At the HSE06 level, HgAg2SiSe3Te (Cm, monoclinic) (+1.5% biaxial strain in the (010) plane) shows a computed lowest direct band-gap energy E_dir of 0.813 eV, a ΔE vs. the undeformed cell of 2.818 meV atom⁻¹ and a half-trace of the in-plane stress tensor (compression negative) of 1.160 GPa.